First-principles data

monoclinic K$_{3}$Na$_{2}$InO$_{4}$ (space group P2$_{1}$/c) / r2SCAN / distance to the next valence band 0.00 eV
orthorhombic CuInSb$_{2}$Se$_{5}$ (space group Cmc2$_{1}$) / r2SCAN+rVV10 / distance to the next valence band 0.14 eV
trigonal LiAc$_{3}$B$_{2}$O$_{8}$ (space group P$\bar{3}$m1) / r2SCAN / distance to the next valence band 0.24 eV
monoclinic RbCaPS$_{4}$ (space group P2$_{1}$/m) / r2SCAN+rVV10 / distance to the next valence band 0.12 eV
monoclinic RbAgLa$_{2}$Br$_{8}$ (space group P2/m) / r2SCAN+rVV10 / distance to the next valence band 0.64 eV
trigonal CaTbInBr$_{6}$ (space group P$\bar{3}$1c) / r2SCAN+rVV10 / distance to the next valence band 0.42 eV
trigonal KNdCdCl$_{6}$ (space group P$\bar{3}$1c) / r2SCAN+rVV10 / distance to the next valence band 0.00 eV
PbHf(AsO4)2 (space group C2/m) / r2SCAN / distance to the next valence band 0.17 eV
tetragonal magnesium scandium selenide (MgSc$_{2}$Se$_{4}$) (space group I$\bar{4}$2d) / r2SCAN / distance to the next valence band 0.25 eV
rhombohedral NaErSe$_{2}$ (space group R$\bar{3}$m) / r2SCAN / distance to the next valence band 0.00 eV
monoclinic Rb$_{4}$AgAuBi$_{2}$ (space group C2/m) / r2SCAN+rVV10 / distance to the next valence band 0.08 eV
monoclinic Ag$_{2}$SiTe$_{3}$ (space group Cc) / r2SCAN+rVV10 / distance to the next valence band 0.07 eV
C14H8N6O2 (space group P21/c) / r2SCAN+rVV10 / distance to the next valence band 0.00 eV
rhombohedral Cs$_{2}$K$_{2}$HgSb$_{2}$ (space group R$\bar{3}$m) / r2SCAN+rVV10 / distance to the next valence band 0.14 eV
NaGaSbH (space group P3m1) / r2SCAN / distance to the next valence band 0.00 eV
skutterudite Ge$_{3}$Ir$_{2}$S$_{3}$ / r2SCAN / distance to the next valence band 0.86 eV
monoclinic Li$_{3}$TmSc$_{2}$Se$_{6}$ (space group C2/m) / r2SCAN / distance to the next valence band 0.00 eV
tetragonal Zn$_{3}$BeSe$_{4}$ (space group I$\bar{4}$2m) / r2SCAN / distance to the next valence band 0.00 eV
monoclinic Au$_{2}$SiTe$_{3}$ (space group Cc) / r2SCAN+rVV10 / distance to the next valence band 0.01 eV
orthorhombic KNd$_{2}$CuS$_{4}$ (space group Cmcm) / r2SCAN / distance to the next valence band 0.02 eV
orthorhombic Y$_{3}$O$_{4}$Br (space group Cmcm) / r2SCAN / distance to the next valence band 0.00 eV
orthorhombic Bi$_{2}$CrO$_{6}$ (space group Aea2) / r2SCAN / distance to the next valence band 0.05 eV
triclinic Sr$_{2}$NpO$_{5}$(OH) (space group P1) / r2SCAN / distance to the next valence band 0.05 eV
monoclinic C$_{12}$H$_{22}$N$_{2}$O$_{3}$S (space group Pc) / r2SCAN+rVV10 / distance to the next valence band 0.00 eV
orthorhombic CsK$_{2}$LiBr$_{4}$ (space group Cmcm) / r2SCAN+rVV10 / distance to the next valence band 0.00 eV
triclinic C$_{21}$H$_{12}$ClN$_{3}$O (space group P$\bar{1}$) / r2SCAN+rVV10 / distance to the next valence band 0.12 eV
orthorhombic YMgAlS$_{4}$ (space group Imma) / r2SCAN / distance to the next valence band 0.00 eV
trigonal PbLa$_{2}$I$_{2}$ (space group P$\bar{3}$m1) / r2SCAN+rVV10 / distance to the next valence band 0.00 eV
RaY2F8 (space group C2/m) / r2SCAN / distance to the next valence band 0.19 eV
rhombohedral Na$_{4}$BiIn$_{3}$O$_{8}$ (space group R$\bar{3}$m) / r2SCAN / distance to the next valence band 1.67 eV
Pd2Sc2O7 (space group Fd-3m) / r2SCAN / distance to the next valence band 0.00 eV
orthorhombic Cu$_{2}$ZnGeSe$_{2}$S$_{2}$ (space group Fmm2) / r2SCAN / distance to the next valence band 0.01 eV